Simulation summary

SnIn2MnO6 (space group R3); r2SCAN-L; computed energy gap: 0.0 eV
NiFe2V3(PO4)6 (space group P1); r2SCAN+U; elastic stiffness C11: 197 GPa; elastic stiffness C12: 119 GPa; elastic stiffness C13: 112 GPa; elastic stiffness C22: 202 GPa; elastic stiffness C23: 102 GPa; elastic stiffness C33: 219 GPa